## lithium thulium sulfide LiTmS2 (R-3m, no. 166)
PET-OMat-S (machine-learned potential) results
volume of the conventional unit cell (hexagonal axes): 237.8 Å³
number of atoms in the cell: 12

## AlInCuLiSe4 (I-4, no. 82)
HSE06 results
volume of the conventional unit cell: 382.6 Å³
number of formula units Z: 2

## MnCoFe6Pt2Ni6 (Cm)
PBEsol results
volume of the conventional unit cell (Z = 2): 368.4 Å³

## Li4AgAuF10 (Amm2)
PET-MAD-S 1.6 (machine-learned potential) results
volume of the conventional unit cell (Z = 2): 430.8 Å³
volume per atom: 13.46 Å³

## α-AlF3
r²SCAN results
volume of the conventional unit cell (hexagonal axes): 258.0 Å³
number of formula units Z: 6

## bromargyrite (AgBr)
PET-OMAD-S (machine-learned potential) results
volume of the conventional unit cell (8 atoms): 182.9 Å³

## vanadium chloride VCl3 (R-3, no. 148)
optB86b-vdW results
volume of the conventional unit cell (hexagonal axes): 526.3 Å³
number of formula units Z: 6

## Ru2CuAl intermetallic (Fm-3m, no. 225)
r²SCAN results
volume of the conventional unit cell (16 atoms): 207.5 Å³

## Ag2Cu intermetallic (I4/mmm, no. 139)
PBEsol results
volume of the conventional unit cell: 89.53 Å³
number of atoms in the cell: 6

## Ag2TeI6 (R-3, no. 148)
HSE06+D3(BJ) results
volume of the conventional unit cell (hexagonal axes): 903.1 Å³
number of atoms in the cell: 27
volume per atom: 33.45 Å³

## SiGe (Cm)
PW91 results
volume of the conventional unit cell (16 atoms): 357.5 Å³

## Hf2ZrAs (Cmcm)
r²SCAN results
volume of the conventional unit cell (16 atoms): 325.6 Å³
volume per atom: 20.35 Å³

## HfSiC2 (P3m1, no. 156)
PBEsol results
volume of the conventional unit cell: 51.84 Å³
number of formula units Z: 1

## MgSc3Ru2 (P4/mmm)
HISS+SOC results
volume of the conventional unit cell: 113.4 Å³
number of formula units Z: 1
volume per atom: 18.91 Å³

## AgSiF5 (I-4, no. 82)
r²SCAN results
volume of the conventional unit cell (14 atoms): 185.2 Å³

## zinc aluminum selenide ZnAl2Se4 (Fd-3m, no. 227)
LDA results
volume of the conventional unit cell (Z = 8): 1151 Å³
volume per atom: 20.55 Å³